{"compound": "Fe2Rh3Pd", "space_group": "P4/mmm", "method": "r²SCAN + spin-orbit coupling", "magneto-crystalline anisotropy energy density K_MCA [MJ/m³]": -0.17, "magnetocrystalline anisotropy (MCA) [meV per magnetic atom]": -0.045, "spin-only magnetisation [T]": 1.43}
{"compound": "InTi5Te8", "space_group": "C2/m", "method": "r²SCAN+rVV10", "total spin magnetic moment with spin-orbit coupling [μB per formula unit]": 4.24}